r2SCAN+rVV10 run on Pm-3m SrZrO3(100) on I-42m Ag2BaGeS4(001) finished: interfacial work of separation = 0.76 J m-2, shortest interfacial contact distance = 2.39 Å, interface dipole potential = -1.71 eV
r2SCAN+rVV10 run on beta-iron monoselenide (P4/nmm) finished: energy above the hull (EAH) = 0.0 meV/atom, atomisation energy per atom = 4.20 eV per atom, ρ = 5.33 g/cm³; vs experimental value: cohesive energy 707 kJ/mol (heats of formation), density 6.7 g/cm³ (300 K)
SCAN run on PtRhSi (F-43m) finished: average volume per atom = 14 A^3/atom
DFT (PBEsol) run on monoclinic Ga1 In7 P7 Sb1 (Cm), neutral In monovacancy (V(In)) (site 5 of 7), supercell of 32 atoms (remark: doubtful: the moment doesn't fit the electron count, so bands are partly filled on this k-mesh) finished: net spin magnetic moment per cell = 0.594 μB, maximum site-projected spin moment = 0.099 μB